{"compound": "(110) Ag2CdSiTeS3 surface", "space_group": "Cm", "system": "half a plane of Te termination above Cd, from the bulk band edges", "method": "DFT-HSE06", "CBM depth below vacuum [eV]": 4.10}
{"compound": "BaSeF6", "space_group": "R-3m", "system": "(10-10) surface, ending in F over 2 F and BaSe, from the bulk band edges", "method": "DFT-HSE06", "CBM depth below vacuum [eV]": 1.98}
{"compound": "La3CuO6", "system": "(110)-oriented film, approximately 10 Å thick, indexed in the ordered unit cell, with S on the outermost O sites", "method": "WC", "CBM depth below vacuum [eV]": 5.12}
{"compound": "(01-12) rhombohedral K2Sn2O3 surface", "system": "half a plane of K2O termination above Sn2O2, from the bulk band edges", "method": "DFT-HSE06", "CBM depth below vacuum [eV]": 0.94}